LaHgHfBi$_3$ in P2$_1$/m, #11 | HISS | cell volume V: 349.9 Å³ | number of atoms in the cell: 12
thorium monochloride (ThCl) in P4/nmm, #129 | r²SCAN | cell volume V (Z = 2): 114.4 Å³
cadmium arsenide (Cd$_3$As$_2$) in I4$_1$/acd, #142 | GGA-PBEsol | cell volume V (160 atoms): 4038 Å³
C12H14Cl2N2O2 in C2/c | r2SCAN+rVV10 | cell volume V (Z = 4): 1260 Å³
Zr$_3$InN in Pm-3m, #221 | rVV10 | cell volume V: 93.57 Å³ | number of atoms in the cell: 5 | volume per atom: 18.71 Å³
NbRh$_4$Al$_5$ in P4/mmm, #123 | SCAN | cell volume V: 136.6 Å³ | number of atoms in the cell: 10 | volume per atom: 13.66 Å³
KFe$_2$P$_2$ in I4/mmm, #139 | MACE-MPA-0 (machine-learned potential) (remark: doubtful: it relaxed to a cell whose proportions differ from the given one's by over 8%) | cell volume V: 184.9 Å³ | number of formula units Z: 2
TlYSnCl$_6$ in P3, #143 | r2SCAN+rVV10 | cell volume V (Z = 1): 221.0 Å³
Bi$_2$TaO$_5$ in P2$_1$/c, #14 | r2SCAN+rVV10 | cell volume V (Z = 8): 938.2 Å³
nickel phosphorus trisulfide (NiPS$_3$) in C2/m, #12 | r2SCAN+D3 | cell volume V (20 atoms): 367.4 Å³
NiPt$_2$Sn$_4$ in C2/m, #12 | r²SCAN | cell volume V (14 atoms): 288.1 Å³
Bi$_5$Sb$_3$ in R3m, #160 | PW91 | cell volume V (hexagonal axes, 24 atoms): 844.8 Å³ | volume per atom: 35.20 Å³
Cr5Se4 in I4/m | r²SCAN (remark: doubtful: a missing or small moment may come from starting with too little spin, or none) | cell volume V (18 atoms): 289.4 Å³
lead iron tantalate (Pb$_2$FeTaO$_6$) in Fm-3m, #225 | GGA-PBEsol (remark: doubtful: the run may have ended in a false, metastable or unconverged electronic or spin state) | cell volume V: 475.2 Å³ | number of atoms in the cell: 40 | volume per atom: 11.88 Å³
Ag$_2$MgO$_2$ in P2$_1$/c, #14 | r²SCAN | cell volume V: 1065 Å³ | number of atoms in the cell: 80
RuAs in Pnma | r²SCAN | cell volume V (Z = 4): 121.8 Å³
Al9Mn3Y in C2/m | GGA-PBEsol | cell volume V (Z = 2): 385.0 Å³
Fe$_3$Ni$_3$SbAs$_2$ in P-62m, #189 | r²SCAN (remark: not the ground state) | cell volume V: 124.0 Å³ | number of atoms in the cell: 9 | volume per atom: 13.77 Å³
Al$_5$NAs$_2$Sb$_2$ in R3m, #160 | GGA-PBEsol | cell volume V (hexagonal axes): 679.1 Å³ | number of atoms in the cell: 30 | volume per atom: 22.64 Å³
Heusler VNi$_2$Ga | PET-OMAD-S (machine-learned potential) | cell volume V (Z = 4): 187.4 Å³ | volume per atom: 11.72 Å³
Ti$_3$CPN in P-3m1, #164 | r²SCAN | cell volume V (Z = 2): 137.8 Å³ | volume per atom: 11.48 Å³
TbAgPb in P6$_3$mc, #186 | r²SCAN | cell volume V: 148.7 Å³ | number of atoms in the cell: 6 | volume per atom: 24.79 Å³
SiCO$_4$ in P6$_3$mc, #186 | SevenNet-0 (machine-learned potential) | cell volume V (12 atoms): 164.3 Å³ | volume per atom: 13.69 Å³
TiIrZn$_2$ in P2$_1$/m, #11 | r²SCAN | cell volume V: 115.1 Å³ | number of formula units Z: 2